Crystal, Space group, Functional, Result
Ca₂Pd₂Al, "C2/c, no. 15", DFT-r2SCAN, states at the Fermi level 0.29 per eV per atom
MgZnSe₂, "Pmc2₁, no. 26", GW (G0W0@r2SCAN), computed band gap 3.60 eV